Simulation summary

According to DFT-PBE, Nb<sub>5</sub>V<sub>8</sub> [R3m, no. 160] has a ΔH<sub>f</sub> of -0.01 eV atom⁻¹.